First-principles data

rutile tin dioxide by MACE-MPA-0 (machine-learned potential) => cell volume V 75.20 Å³, number of atoms in the cell 6, volume per atom 12.53 Å³
TiSnS$_{4}$ [P2$_{1}$/c] by GGA-PBEsol => cell volume V 227.1 Å³, number of formula units Z 2
Ca4Sb2S [I4/mmm] by r²SCAN+rVV10 => cell volume V (14 atoms) 428.0 Å³
scandium(III) selenide (Sc$_{2}$Se$_{3}$) [Pnma] by GGA-PBEsol => cell volume V (Z = 4) 406.4 Å³
WCo$_{3}$Si$_{5}$ [I-4m2] by HSE06 hybrid DFT => cell volume V 234.2 Å³, number of atoms in the cell 18
YNiP$_{2}$ [I-4m2] by GGA-PBEsol => cell volume V 129.2 Å³, number of formula units Z 2
tungsten diphosphide (WP$_{2}$) [I4/mmm] by r²SCAN+D3(BJ) => cell volume V 80.59 Å³, number of formula units Z 2
Ba2CuTaTe5 [P1] by r2SCAN meta-GGA => cell volume V 577.4 Å³, number of atoms in the cell 18